DFT results

Crystal; Space group; Theory; Unit cell volume [Å³]; Number of formula units Z
Sc5C; C2/m; DFT (PBEsol); 248.3; 2